First-principles data

r2SCAN meta-GGA predicts that Rb2KTiOF5 in I4 has a cell volume (20 atoms) of 348.0 Å³. PET-OMAD-S (machine-learned potential) gives In2GaAlAs4 in P3m1 a cell volume (8 atoms) of 204.0 Å³. r2SCAN+rVV10 gives Sn2BiSbSe6 in R3 a cell volume (hexagonal axes, 30 atoms) of 866.6 Å³. revPBE gives BiCdO2Cl in P21/m (remark: it relaxed far from the starting structure) a cell volume of 225.2 Å³, a number of atoms in the cell of 10 and a volume per atom of 22.52 Å³. r2SCAN+D3(BJ) predicts that BiSbSSeTe in C2/m has a cell volume (Z = 4) of 579.9 Å³. MS-B86bl gives BaYCu2Si2 in P-3m1 a cell volume (6 atoms) of 130.2 Å³. r2SCAN meta-GGA gives SiSn in F-43m a cell volume (8 atoms) of 219.0 Å³ and a volume per atom of 27.38 Å³. r2SCAN meta-GGA gives Ru2Ir3Zn in P4/mmm a cell volume (6 atoms) of 83.22 Å³ and a volume per atom of 13.87 Å³. r2SCAN+rVV10 predicts that CsSn9Se12S6 in P-3m1 has a cell volume (Z = 1) of 922.0 Å³. r2SCANh predicts that BaTaNbO6 in P-3 has a cell volume of 280.8 Å³ and a number of atoms in the cell of 18. PET-OMat-S (machine-learned potential) gives GeHf2O6 in C222 a cell volume of 399.6 Å³ and a number of atoms in the cell of 18. MACE-MPA-0 (machine-learned potential) gives Al6SbP2As3 in Cm a cell volume of 558.3 Å³ and a number of formula units Z of 2. PET-OMat-S (machine-learned potential) predicts that Ti3W4 in Fmm2 has a cell volume of 458.8 Å³ and a number of atoms in the cell of 28. PET-MAD-S 1.6 (machine-learned potential) predicts that MgGeAs2 in Pna21 has a cell volume (Z = 4) of 398.1 Å³. r2SCAN meta-GGA gives Mg2WO5 in Cmcm a cell volume of 383.0 Å³ and a number of atoms in the cell of 32. PET-OMAD-S (machine-learned potential) gives GaAlNAs in P3m1 a cell volume (4 atoms) of 64.22 Å³. r2SCAN+D4 gives Mg5ZnS2Se2Te2 in P1 a cell volume of 315.2 Å³ and a number of formula units Z of 1. MACE-MPA-0 (machine-learned potential) gives zinc-blende SiGe a cell volume of 173.6 Å³ and a number of formula units Z of 4. HISS gives InGaSe2 in P21/m a cell volume (8 atoms) of 252.5 Å³. PET-MAD-S 1.6 (machine-learned potential) predicts that Mg7SeSTe5 in Cm has a cell volume (28 atoms) of 860.8 Å³. r2SCAN meta-GGA predicts that VFeSb in F-43m has a cell volume (Z = 4) of 190.6 Å³. DFT (PBEsol) gives LiBiZr2Se6 in Pmm2 a cell volume (10 atoms) of 284.5 Å³. Tersoff (force field) predicts that GaN has a cell volume of 45.52 Å³ and a number of formula units Z of 2. DFT (PBEsol) gives Cu4P3Se4 in P-1 a cell volume (Z = 2) of 426.8 Å³. PET-OMAD-S (machine-learned potential) gives Cd3Ag3AsP2 in P-6 a cell volume (9 atoms) of 167.2 Å³ and a volume per atom of 18.58 Å³. MACE-MPA-0 (machine-learned potential) predicts that Ge3Si in P-6m2 has a cell volume (8 atoms) of 181.7 Å³. r2SCAN meta-GGA predicts that CaAu4Zn2 in I4/mmm has a cell volume (Z = 2) of 255.5 Å³ and a volume per atom of 18.25 Å³. PET-OMAD-S (machine-learned potential) gives Zn2GeSiBiSb3 in P1 a cell volume of 226.0 Å³, a number of formula units Z of 1 and a volume per atom of 28.25 Å³. r2SCAN+rVV10 gives V6CrOs5 in Immm a cell volume of 317.0 Å³ and a number of atoms in the cell of 24. DFT (PBEsol) gives Sr2TiBiO6 in R-3 a cell volume (hexagonal axes) of 408.7 Å³ and a number of formula units Z of 3. r2SCAN+SOC gives HfSn2 in P6222 a cell volume of 200.3 Å³ and a number of formula units Z of 3. HSE06 hybrid DFT gives V5Mo3 in Pmm2 a cell volume of 110.5 Å³ and a number of formula units Z of 1.